DFT results

NbIr (space group P4/mmm) was studied in PET-OMAD-S (machine-learned potential), where its lowest optical phonon at the zone centre (negative if imaginary) equals 148.9 cm⁻¹, its mean linear thermal expansion coefficient at 300 K equals 8.532 10⁻⁶/K, its thermal expansion coefficient across the c axis at 300 K equals 5.227 10⁻⁶/K, its thermal expansion coefficient along the c axis at 300 K equals 15.14 10⁻⁶/K, its mean Grüneisen parameter at 300 K equals 2.514 and its heat capacity at constant pressure at 300 K equals 48.82 J/(mol K).

BaMg$_2$Sb$_2$ (space group No. 12) was studied in PET-OMAD-S (machine-learned potential), where its mean linear thermal expansion coefficient at 300 K equals 12.95 10⁻⁶/K, its mean Grüneisen parameter at 300 K equals 1.150, its heat capacity at constant pressure at 300 K equals 121.10 J/(mol K) and its entropy at 298.15 K equals 199.40 J/(mol K).